Compound & Symmetry & Method & net magnetization [μ_B/atom] \\
\hline
Sb2RuFeO6 & P4/mmm & DFT-PBEsol & 0.54 \\